Simulation summary

At the r²SCAN+rVV10 level, chalcopyrite-ordered GaSb0.5As0.5 shows an E_f of -0.31 eV atom⁻¹.
At the r²SCAN level, RbNa2CuO2 (I4mm) shows an E_f of -1.22 eV atom⁻¹.
According to r²SCAN, the La-Pd-Zn compound La2Pd3Zn6 (P-62m, hexagonal) has an E_f of -0.53 eV atom⁻¹.
According to r²SCAN, bismuth copper vanadium oxide (Bi2CuVO7) (P-1, triclinic) has an E_f of -1.55 eV atom⁻¹.
At the WC level, matlockite-type PbFBr (remark: doubtful: it includes the strain energy of another functional's geometry) shows an E_f of -1.70 eV atom⁻¹.
At the r²SCAN+rVV10 level, Ge2S4F (Cmcm, orthorhombic) shows an E_f of -0.59 eV atom⁻¹.
According to r²SCAN, TcSi15C16 (I-43m, cubic) has an E_f of -0.17 eV atom⁻¹.
According to r²SCAN, the V-Cr-Ru compound V2CrRu (P4/mmm, tetragonal) has an E_f of -0.26 eV atom⁻¹.
At the PET-OMat-S (machine-learned potential) level, the Ba-Ir-Pt-Ga compound BaIrPtGa2 (P4/nmm, tetragonal) shows an E_f of -0.64 eV atom⁻¹.
According to r²SCAN+U, potassium silver neptunium chloride (K2AgNpCl8) (P2/m, monoclinic) has an E_f of -1.72 eV atom⁻¹.
According to r²SCAN+rVV10, Cs2Ge2Se5 (C2/c) has an E_f of -0.84 eV atom⁻¹.
At the r²SCAN+U level, neptunium americium oxide (Np2AmO6) (P-3m1, trigonal) shows an E_f of -3.51 eV atom⁻¹.
At the r²SCAN level, a random mixed crystal of Mg0.875Zn0.125TiO3 (R-3, rhombohedral) shows an E_f of -3.17 eV atom⁻¹.
At the r²SCAN level, Sr2WO4S (Pna2_1, orthorhombic) shows an E_f of -2.65 eV atom⁻¹.
According to r²SCAN, barium gold silicide (Ba2AuSi) (R3m, rhombohedral) has an E_f of -0.59 eV atom⁻¹.
According to r²SCAN, cesium cadmium telluride (Cs2Cd3Te4) (Ibam, orthorhombic) has an E_f of -0.89 eV atom⁻¹.
At the LAK level, the Fe-Mn-Ga compound Fe2MnGa (Fm-3m, cubic) shows an E_f of -0.03 eV atom⁻¹.
According to r²SCAN+rVV10, Sr2La2MgTi3O12 (P1, triclinic) has an E_f of -3.56 eV atom⁻¹.
According to r²SCAN, the Yb-Ni-Sn compound YbNiSn (Pnma, orthorhombic) has an E_f of -0.59 eV atom⁻¹.
According to SevenNet-l3i5 (machine-learned potential), Mo4GeSi7 (Pmm2) has an E_f of -0.45 eV atom⁻¹.
According to r²SCAN, the Ti-Au-Sn compound Ti12AuSn3 (Pmmm, orthorhombic) has an E_f of -0.34 eV atom⁻¹.
As measured, BeS (F-43m) has a formation enthalpy of -238 kJ/mol (298 K). According to RPA@r²SCAN, zinc-blende BeS (F-43m, cubic) has an E_f of -1.40 eV atom⁻¹.
Experiment gives KBO2 (R-3c) a formation enthalpy of -981.6 kJ/mol, or -2.543 eV/atom (298.15 K). At the rSCAN level, KBO2 (I-42d) (remark: doubtful: it includes the strain energy of another functional's geometry) shows an E_f of -2.29 eV atom⁻¹.
According to revTPSS, CsSmGeSe4 (P2_12_12_1, orthorhombic) has an E_f of -1.25 eV atom⁻¹.
According to r²SCAN, Ba3PbSn2O9 (P-3m1) has an E_f of -2.27 eV atom⁻¹.
According to r²SCAN, the Co-Ni-Pt compound Co2Ni3Pt4 (C2/m, monoclinic) has an E_f of -0.09 eV atom⁻¹.
At the r²SCAN level, LiCu4As2 (R-3m) shows an E_f of -0.18 eV atom⁻¹.
According to r²SCAN+rVV10, RbScP2S7 (C2, monoclinic) has an E_f of -0.99 eV atom⁻¹.
At the PET-OMat-S (machine-learned potential) level, the Ir-Co compound IrCo (I4_1/amd, tetragonal) shows an E_f of 0.00 eV atom⁻¹.
At the r²SCAN level, calcium aluminum fluoride (CaAlF6) (Fm-3m, cubic) shows an E_f of -3.38 eV atom⁻¹.
According to r²SCAN, the Zr-Pd-Cu compound Zr8Pd3Cu (P4/mmm, tetragonal) has an E_f of -0.40 eV atom⁻¹.
At the r²SCAN level, ordered V3Sb0.2P12.8 (C2, monoclinic) shows an E_f of -0.39 eV atom⁻¹.